We ran DFT (r2SCAN) on Cu2SiO4 [I-42m, tetragonal] and found that its cell volume (14 atoms) is 159.5 Å³ and its volume per atom is 11.39 Å³.
We ran r²SCAN+rVV10 on SrBeSi [P-6m2, hexagonal] and found that its cell volume is 64.29 Å³, its number of formula units Z is 1 and its volume per atom is 21.43 Å³.
We ran DFT (r2SCAN) on BaSb2B2O7 [R32, rhombohedral] and found that its cell volume (hexagonal axes, 36 atoms) is 496.8 Å³.
When Rh3Zn [P63/mmc, hexagonal] is calculated with hybrid DFT (HSE06), the cell volume is 108.6 Å³, the number of formula units Z is 2 and the volume per atom is 13.58 Å³.
When Li3Tm2ScSe6 [C2/m, monoclinic] is calculated with DFT (r2SCAN), the cell volume is 523.9 Å³ and the number of atoms in the cell is 24.
When NaLiSeO4 [I-4, tetragonal] is calculated with hybrid DFT (HSE06), the cell volume (Z = 2) is 210.3 Å³.
We ran DFT (r2SCAN) on Cu3AuIn8 [Pm-3m] and found that its cell volume is 258.8 Å³ and its number of formula units Z is 1.
We ran PET-OMAD-S (machine-learned potential) on ScTiCN [R3m, rhombohedral] and found that its cell volume (hexagonal axes) is 126.6 Å³ and its number of formula units Z is 3.
When SnGeSi2N4 [I-4, tetragonal] is calculated with PET-OMat-S (machine-learned potential), the cell volume is 207.4 Å³, the number of formula units Z is 2 and the volume per atom is 12.97 Å³.
When MgNi11O16 [C222] is calculated with PBE+U, the cell volume (Z = 2) is 569.5 Å³.
We ran DFT (PBEsol) on CdPO3 [R3] and found that its cell volume (hexagonal axes, Z = 6) is 497.3 Å³ and its volume per atom is 16.58 Å³.
We ran MACE-MPA-0 (machine-learned potential) on RbFe2As2 [I4/mmm, tetragonal] and found that its cell volume (Z = 2) is 206.6 Å³.
We ran r²SCAN+rVV10 on Zr3N2Te2I2 [C2/m, monoclinic] and found that its cell volume (18 atoms) is 460.1 Å³.
We ran r²SCAN+rVV10 on In3Ga2Sb5 [I4/mmm] and found that its cell volume (20 atoms) is 534.0 Å³ and its volume per atom is 26.70 Å³.
When ordered Ga0.5Al0.5P [P3m1, trigonal] is calculated with DFT-LDA, the cell volume is 79.48 Å³ and the number of atoms in the cell is 4.
We ran DFT (r2SCAN) on CaScCu2Si2 [P-3m1, trigonal] and found that its cell volume is 105.5 Å³ and its number of formula units Z is 1.
When LiTlO2 [I41/amd, tetragonal] is calculated with DFT (r2SCAN), the cell volume (16 atoms) is 191.0 Å³.
When ScTaTi2P2 [I4mm, tetragonal] is calculated with DFT (PBEsol), the cell volume is 181.6 Å³ and the number of formula units Z is 2.
We ran DFT (PBEsol) on BaBrI [F-43m, cubic] and found that its cell volume is 500.6 Å³, its number of formula units Z is 4 and its volume per atom is 41.72 Å³.
We ran DFT (PBEsol) on Sc6P2SbAs3 [Cm] and found that its cell volume (24 atoms) is 479.5 Å³.
We ran DFT (PBEsol) on B2 TiRu and found that its cell volume (Z = 1) is 28.44 Å³.
When NaGdSiS4 [P212121] is calculated with DFT (r2SCAN), the cell volume is 683.2 Å³ and the number of atoms in the cell is 28.
We ran DFT (r2SCAN) on Y3C2 [P-3m1, trigonal] and found that its cell volume is 106.4 Å³ and its number of formula units Z is 1.
We ran hybrid DFT (HSE06) on SrLa7Y24O48 [P-1, triclinic] and found that its cell volume is 1253 Å³, its number of formula units Z is 1 and its volume per atom is 15.66 Å³.
We ran DFT (PBEsol) on TlPF6 [R-3m, rhombohedral] and found that its cell volume (hexagonal axes, 24 atoms) is 360.4 Å³.
When WRuIr2Pt [C2/m, monoclinic] is calculated with DFT (r2SCAN), the cell volume is 2317 Å³ and the number of atoms in the cell is 160.
When Ru4NiAl5 [P4/mmm, tetragonal] is calculated with DFT (PBEsol), the cell volume is 129.2 Å³ and the number of atoms in the cell is 10.
We ran DFT (r2SCAN) on AgCu7 [I4/mmm] and found that its cell volume is 195.0 Å³ and its number of atoms in the cell is 16.
When TiO [Fm-3m, cubic] is calculated with DFT (PBE), the cell volume is 78.83 Å³ and the number of atoms in the cell is 8.
When P4S6I2 [P1] is calculated with r²SCAN+D4, the cell volume (12 atoms) is 367.3 Å³.
When Au2AgBi [P-6m2, hexagonal] is calculated with PBE+D3(BJ), the cell volume (4 atoms) is 91.32 Å³.
When CaLa4N4 [I4/m, tetragonal] is calculated with DFT (PBEsol), the cell volume (18 atoms) is 354.4 Å³ and the volume per atom is 19.69 Å³.